DFT results

SnMgCs2Br6 (Fm-3m, #225) was studied in r2SCAN with spin–orbit coupling, where its SOC-induced valence-band spin splitting equals 0.00 meV, its valence-band spin-splitting strength α_v equals 0.00 eV Å, its magnitude of the conduction-band spin splitting equals 0.00 meV and its conduction-band spin-splitting coefficient α equals 0.00 eV Å.